[r2SCAN+U] monoclinic Ti3V5O16 [Cm]: fully spin-polarised energy range at the top of the valence band = 1.58 eV, opposite-spin conduction band edge above the CBM = 0.71 eV
[r2SCAN+U+rVV10] trigonal Mn2RhO6 [P-31m]: fully spin-polarised energy range at the top of the valence band = 0.31 eV, opposite-spin conduction band edge above the CBM = 2.08 eV
[r2SCAN+U] trigonal FrMo(SO4)2 [P-3]: fully spin-polarised energy range at the top of the valence band = 1.44 eV, opposite-spin conduction band edge above the CBM = 0.13 eV
[r2SCAN+U] trigonal PbInCrF6 [P-31c]: fully spin-polarised energy range at the top of the valence band = 0.19 eV, opposite-spin conduction band edge above the CBM = 0.17 eV